Compound  Space group  System  Theory  Cubic forces at classical thermal displacements percent of harmonic  Four phonon percent of heat carrying phonons scattering  Tunnelling percent of conductivity
BaY2F8  C2/m  at 300 K  r2SCAN  17  10  16
Sb1 Sr1  P-62m, no. 189  300 K  r2SCAN+rVV10  23  6  6